Q: What does r2SCAN+rVV10 give for Cs2GeBr2Cl4 (space group I4/mmm)?
A: The abs(C$_{Q}$) for Ge is 2.26 MHz, the highest ν$_{NQR}$(Ge) is 0.377 MHz, the principal component of the electric field gradient at the bromine site is 43.4 ×10²¹ V/m², the EFG asymmetry parameter η at the Br site is 0.00, the abs(C$_{Q}$) for Br is 324 MHz and the highest ν$_{NQR}$(Br) is 162 MHz.

Q: What does hybrid DFT (HSE06) give for a nearest-neighbor B$_{\mathrm{N}}$–V$_{\mathrm{N}}$ pair in h-BN (remark: B_N–v_N(-1) has rearranged away from the named sites)?
A: The pair binding energy (B$_{\mathrm{N}}$′ + V$_{\mathrm{N}}^{×}$ ⇌ (B$_{\mathrm{N}}$–V$_{\mathrm{N}}$)′, positive = bound) is 1.82 eV.

Q: What does BEEF-vdW give for Sc$_{2}$TiO (space group P6$_{3}$/mmc, #194)?
A: The atomic volume is 16.1 Å³ per atom.

Q: What does r2SCAN+rVV10 give for ZrIr$_{2}$SSe$_{5}$ (space group Cm, #8) (at 4.5 GPa)?
A: The cell length a is 13.01 Å, the lattice parameter b is 3.619 Å, the lattice constant c is 7.801 Å, the ρ is 8.490 g/cm³, the mean distance to the closest neighbouring atom is 2.462 Å and the minimum distance from Se to its nearest neighbors is 2.476 Å.

Q: What does BEEF-vdW give for a (100) slab of MnAu$_{3}$ (space group I4/mmm, #139) (4.0 Å slab)?
A: The work function Φ is 5.08 eV.

Task: estimate the hybrid DFT (HSE06) result for C$_{10}$H$_{13}$ClN$_{4}$O$_{5}$S$_{2}$ (space group P$\bar{1}$, #2).
Answer: computed E$_{g}$ 4.30 eV

Task: estimate the DFT (r2SCAN) result for Sc$_{2}$Al (space group I4/mmm, #139).
Answer: unscreened Drude plasma energy 3.47 eV, lowest unscreened intraband plasma energy over electric-field directions 3.11 eV, energy of the lowest plasmon mode 13.66 eV, Q$_{LSP}$ (−ε′/ε″) at 633 nm 0.55, percentage of solar radiation absorbed by an opaque slab 43 % and visible light transmission (VLT) through a 10 nm film 37 %

Task: estimate the DFT (r2SCAN) result for Nb3Ru2Mo4 (space group P-3m1).
Answer: atomic volume 15.9 Å³ per atom

Q: What does DFT (r2SCAN) give for La$_{12}$Ni$_{6}$Al (space group Im$\bar{3}$, #204)?
A: The total magnetic moment per atom is 0.00 μB/atom.

Task: estimate the DFT (r2SCAN) result for LaTaO$_{4}$ (space group P2/c, #13).
Answer: highest longitudinal-optic (LO) polar mode frequency 817 cm-1

Task: estimate the BEEF-vdW result for CsBa$_{2}$SnS$_{4}$Cl (space group P2$_{1}$/c, #14).
Answer: computed E$_{g}$ 2.58 eV
In the lab, CsBa2SnS4Cl (α, monoclinic) shows a band gap of 2.6 eV.

Task: estimate the r2SCAN+rVV10 result for Rb$_{4}$HCl$_{2}$F (space group P2/m, #10).
Answer: Rb–F nearest-neighbor distance 2.89 Å, Rb–H nearest-neighbor distance 2.97 Å and Rb–Cl nearest-neighbor distance 3.19 Å

Q: What does DFT-PBEsol give for Na$_{3}$H$_{2}$F (space group Immm, #71)?
A: The incompressibility is 30 GPa.

Task: estimate the DFT (r2SCAN) result for Na$_{2}$Pd$_{3}$O$_{4}$ (space group Immm, #71) (for T = 600 K).
Answer: frequency at which the normalised accumulated lattice thermal conductivity reaches 50% 93 cm-1 and frequency at which the normalised accumulated lattice thermal conductivity reaches 90% 179 cm-1

Q: What does MACE-MPA-0 (machine-learned potential) give for Co$_{2}$NiGa$_{3}$ (space group P4/mmm, #123) ((001) biaxial strain, ε = -1.5%) (remark: doubtful: it relaxed to a cell whose proportions differ from the given one's by over 8%)?
A: The ΔE vs. the undeformed cell is 2.425 meV atom⁻¹ and the average in-plane normal stress (+ tensile, − compressive) is -1.996 GPa.

Task: estimate the PET-MAD-S 1.6 (machine-learned potential) result for Ga$_{2}$AlBAs$_{4}$ (space group R3m, #160).
Answer: C$_{44}$ 46.29 GPa, polycrystalline Poisson's ratio ν (Hill average) 0.231, theoretical Vickers hardness (H$_{v}$, empirical model) 7.566 GPa, polycrystalline longitudinal sound velocity 5.439 km/s, v$_{t}$ (polycrystal) 3.217 km/s and Debye temperature (elastic) 388.0 K